Computed values

## Fe2Zn5 (P4/mbm)
r²SCAN results
mean Bader atomic volume of iron: 12.7 Å³
mean Bader atomic volume of zinc: 14.3 Å³